First-principles data

LiNbO3-type zinc tin trioxide (ZnSnO3)
functional: a learned potential, harmonic, at constant volume, without any electrons' part, on a structure that the potential relaxed and DFT didn't
harmonic vibrational heat capacity at T = 298 K using a machine-learning force field (MLFF): 95.0 J/(mol K)

RbLaSi2Te2O12 (space group P312)
functional: a learned potential, harmonic, at constant volume, on a structure that the potential relaxed and DFT didn't
harmonic vibrational heat capacity at T = 298 K using a machine-learning force field (MLFF): 304 J/(mol K)

LaCuSiTe4 (space group P4/nbm)
functional: PET-MAD, harmonic, at constant volume, on a structure that the potential relaxed and DFT didn't
harmonic vibrational heat capacity at T = 298 K using a machine-learning force field (MLFF): 166.6 J/(mol K)

hexagonal Ti<sub>7</sub>Ge (titanium germanide) (space group P-6m2)
functional: PET-OMat, harmonic, at constant volume, on a structure that the potential relaxed and DFT didn't
harmonic vibrational heat capacity at T = 298 K using a machine-learning force field (MLFF): 185.6 J/(mol K)